## Hf3Zr3PtCu (space group R3)
r2SCAN results
cell volume (hexagonal axes, Z = 3): 474.8 Å³

## Cs4K2Rb2Se3S (space group Fmm2)
PET-MAD-S 1.6+D3(BJ) (machine-learned potential) results
unit cell volume: 2090 Å³
number of formula units Z: 4

## CsTlO2 (space group R-3m)
vdW-DF-cx results
volume of the unit cell (hexagonal axes, Z = 3): 217.1 Å³

## Ca₂O₆SbY (space group Fm-3m)
PBEsol results
unit cell volume (Z = 4): 555.8 Å³